Computed values

MnW3(PO4)6 [R3] by r2SCAN+U -> total spin moment per formula unit 7.00 μB
NiV₉O₁₅ [No. 2] by r2SCAN+U (remark: the magnetic order is undecided) -> total magnetic moment per formula unit 15.0 μB
BaY₂S₄ [No. 62] by r2SCAN+rVV10 -> net magnetic moment 0.00 μB/formula unit
Pb3SbTe2 [Immm] by r2SCAN+rVV10 -> total magnetic moment 0.00 μB per formula unit
NaCaYF₆ [No. 149] by r2SCAN -> net magnetic moment 0.00 μB per formula unit
BaTi₅N₆ [No. 129] by r2SCAN -> total spin moment 0.00 μB per formula unit
Rb₂LiCrBr₆ [No. 164] by MS1 (remark: other calculations of this phase find no net moment) -> total spin moment 3.0 μB/formula unit
CaNi3Mn4O8 [R-3m] by r2SCAN -> total spin moment 4.0 μB per formula unit
BiAs₂Te₃ [No. 164] by r2SCAN+rVV10 -> magnetic moment 0.00 μB/formula unit
Mn₂ZnAs₂ [No. 164] by B3LYP (remark: in its own antiferromagnetic order) -> net magnetic moment 0.00 μB per formula unit
NdNi₂Sb₂ [No. 129] by r2SCAN (remark: 4f moments left out) -> magnetic moment per formula unit 0.00 μB
LaAuGeH [No. 164] by r2SCAN -> total spin moment 0.00 μB per formula unit
Y3PdAg2In3 [P-62m] by r2SCAN -> total spin moment per formula unit 0.00 μB
Pb₄OSe₃ [No. 59] by r2SCAN+rVV10 -> magnetic moment 0.00 μB/formula unit
HfW₃Cl₁₀ [No. 148] by r2SCAN+rVV10 -> magnetic moment 0.00 μB/formula unit
UFe₅Si₃ [No. 123] by PBEsol+SOC (remark: doubtful; another spin order may be lower) -> total spin moment per formula unit 2.77 μB
TiW₅Tc₂ [No. 224] by r2SCAN -> magnetic moment 0.00 μB/formula unit
Cs₃Fe₂O₃F₃ [No. 8] by r2SCAN+U -> total magnetization per formula unit 0.00 μB
Zr₄CoAg₃ [No. 123] by PBEsol (remark: another spin order may be lower) -> magnetic moment 0.83 μB per formula unit
Sr₂FeCuO₆ [No. 225] by r2SCAN (remark: other calculations of this phase find no net moment) -> total spin moment per formula unit 4.3 μB
ScMn₆Ge₆ [No. 191] by PBE (remark: other calculations of this phase find no net moment) -> total spin moment 11.74 μB per formula unit
cubic Na₃Sb by r2SCAN -> magnetic moment 0.00 μB/formula unit
La2WO5(O2) [C2/c] by r2SCAN+rVV10 -> magnetic moment per formula unit 0.00 μB
Mn₃FeV₂Al₂ [No. 69] by WC (remark: doubtful; another spin order may be lower) -> total magnetization per formula unit 2.86 μB
CoNi₅ [No. 65] by optB88-vdW -> magnetic moment per formula unit 4.79 μB
TaTi2O6 [P-31c] by PBEsol (remark: another spin order may be lower) -> net moment 0.74 μB/formula unit
TiFeCo₂Ir₂Ga₂ [No. 115] by r2SCAN -> total magnetic moment 6.0 μB per formula unit
HfIrCoIn [No. 44] by HSE06 (remark: another spin order may be lower) -> total spin moment 1.02 μB/formula unit
ScCo4Sb2 [P42/mnm] by r2SCAN -> total spin moment 6.15 μB per formula unit
MoBiO₄ [No. 30] by HSE06 (remark: other calculations of this phase find no net moment) -> total spin moment per formula unit 1.00 μB
Ba2UCoO6 [Fm-3m] by HSE06 (remark: other calculations of this phase find no net moment) -> total magnetic moment 3.0 μB/formula unit
CuAuO₃ [No. 9] by r2SCAN -> total magnetization 0.00 μB per formula unit